crystal & symmetry & functional & result \\
\hline
Sc4BiSb3Se4 & I4mm & PBEsol & unit-cell volume 564.3 Å³; number of formula units Z 2; volume per atom 23.51 Å³ \\
ScInN2 & Pna21 & PET-OMAD-S (machine-learned potential) & unit-cell volume (16 atoms) 236.6 Å³ \\
PSe2F & Amm2 & PET-MAD-S 1.6 (machine-learned potential) & unit-cell volume 453.4 Å³; number of formula units Z 4 \\
CaLaAu₂ & Fm3̄m & r²SCAN & unit-cell volume 403.2 Å³; number of formula units Z 4; volume per atom 25.20 Å³ \\